Crystal & Symmetry & System & Theory & Result \\
\hline
Na$_3$O$_6$Rb$_2$Re & C2/m & O-site N, site 8j at 0.22 0.37 0.7, in the growth that favours it most & r2SCAN with HSE06 band edges & defect formation energy at the valence band maximum (q = +2) -1.20 eV; defect formation energy at the valence band maximum (q = +1) 0.41 eV; defect formation energy at the valence band maximum (q = 0) 2.34 eV; defect formation energy at the valence band maximum (q = -1) 4.42 eV \\
2H-NbTe$_2$ & - & atomically thin sheet, 1 layer & r2SCAN+D3(BJ) & cleavage energy E$_{cl}$ 0.50 J m-2 \\